Computed values

HfFeBC (P4/nmm) by r²SCAN → theoretical band gap 0.0 eV
Sn2In2Te5 (P-3m1), P-3m1 configuration, 0% heteroatomic pairs by HSE06 → theoretical band gap 0.0 eV